First-principles data

Within PBE0, Ti2Na2As2O (I4/mmm) is found to have a spin moment of Ti of 0.57 μB.